Calculated properties

Calculations on NaInGe2O6 (C2/c) with r2SCAN meta-GGA yield an effective mass of electrons of 0.34 m₀.